{"compound": "NdAlGe (neodymium aluminum germanide)", "space_group": "I4₁md, no. 109", "method": "LAK", "longitudinal elastic wave velocity [km/s]": 5.17, "transverse sound velocity [km/s]": 3.13, "Debye temperature TD [K]": 362}
{"compound": "glassy Si₃₃.₄B₇.₈O₁₈.₈N₃₉.₉", "method": "r2SCAN+rVV10", "remark": "a learned potential made the glass", "longitudinal acoustic velocity [km/s]": 8.66, "transverse sound velocity [km/s]": 5.01}
{"compound": "HfRh intermetallic", "space_group": "Pm3̄m, no. 221", "expt.": "HfRh (phase not stated): Debye temperature 270 K (calorimetric, annealed 3 h at 1600 C)", "method": "PBE+D3", "longitudinal elastic wave velocity [km/s]": 4.02, "transverse sound velocity [km/s]": 1.33, "Debye temperature TD [K]": 158}
{"compound": "glassy Si₂₂.₃Y₁₆.₃B₂O₃₃.₈N₂₅.₅", "method": "r2SCAN+rVV10", "remark": "a learned potential made the glass", "longitudinal acoustic velocity [km/s]": 6.38, "transverse sound velocity [km/s]": 3.38}